Calculations on B13C2 (R-3m) with DFT-r2SCAN yield an optical dielectric constant (real part, 633 nm) of 1.6 and an imaginary part of the relative permittivity at 633 nm of 1.5. Calculations on monoclinic Dy₂Hf₂Mo₇O₂₈ (C2/c, No. 15) with DFT-r2SCAN yield an energy separation between the two highest valence bands of 0.00 eV.